MnO4Sr3 (space group Pmn2_1); r2SCAN; cell volume 255.5 Å³; number of atoms in the cell 16
In2SSe (space group P3m1); PBE+D3(BJ); cell volume 221.9 Å³; number of formula units Z 2
hcp metallic rhodium (space group P6_3/mmc); PBE; cell volume 28.38 Å³; number of atoms in the cell 2; volume per atom 14.19 Å³
NaAgC2 (space group P42/mmc); r2SCAN; cell volume (Z = 2) 174.3 Å³
NaSr2Pb2B3N6 (space group Fmmm); WC; cell volume (56 atoms) 856.8 Å³
wurtzite zinc monoxide (space group P6_3mc); PET-OMAD-S (machine-learned potential); cell volume 47.23 Å³; number of formula units Z 2; volume per atom 11.81 Å³
SnPt2S2Se4 (space group C2/m); r2SCAN+D3(BJ); cell volume (18 atoms) 396.9 Å³
Ag3Cd4Mg2Y3 (space group Imm2); OFR2; cell volume (24 atoms) 502.9 Å³
Zr3N4 (space group Fd-3m); PBEsol; cell volume (Z = 8) 750.5 Å³
CrB-type YGe (space group Cmcm); HSEsol+SOC; cell volume (8 atoms) 176.1 Å³
AgGeLaSr (space group F-43m); MACE-MPA-0 (machine-learned potential); cell volume (16 atoms) 440.5 Å³
NiScSi2Ti (space group C2/m); r2SCAN; cell volume 297.6 Å³; number of atoms in the cell 20
MoSi4W (space group P4/nmm); r2SCAN+SOC; cell volume 160.6 Å³; number of atoms in the cell 12
MgOSc3 (space group Pmmm); r2SCAN; cell volume (Z = 1) 93.03 Å³; volume per atom 18.61 Å³
NiPdSrZn (space group R3m); r2SCAN; cell volume (hexagonal axes, 12 atoms) 251.3 Å³
Hf5NiSn3 (space group P6_3/mcm); r2SCAN; cell volume 364.0 Å³; number of formula units Z 2